Simulation summary

With r2SCAN meta-GGA, we obtain for the Ga$_{2}$AsSb(001)–YSi interface a γ$_{int}$ of -0.0300 J/m2. With r2SCAN meta-GGA, we obtain for the GaAs(110)–LaPt$_{2}$ interface a γ$_{int}$ of 0.30 J/m2. With r2SCAN meta-GGA, we obtain for Mg on Ge(110) a γ$_{int}$ of 0.20 J/m2.